Simulation summary

GaZn3Ir2Fe4Ru2Ti4 (space group Fmm2) was studied in PBEsol+DMFT, where its electronic specific-heat coefficient γ equals 116.48 mJ/(mol K²).